* MnMoCo6Ga4 (I4/mmm): PBEsol unit cell volume (24 atoms) 282.1 Å³
* SiSn (P6$_3$mc): PBE unit-cell volume (4 atoms) 111.3 Å³